BeV<sub>2</sub>O<sub>6</sub> [C2, monoclinic] by r²SCAN → density 3.26 g/cc, formation energy with respect to competing phases 32 meV/atom, cohesive energy E<sub>c</sub> 5.91 eV atom⁻¹
Rb2IrN2 [P-3m1] by r²SCAN → density 5.20 g/cc, cohesive energy E<sub>c</sub> 3.74 eV atom⁻¹, total density of states (TDOS) at E<sub>F</sub> 0.19 per eV per atom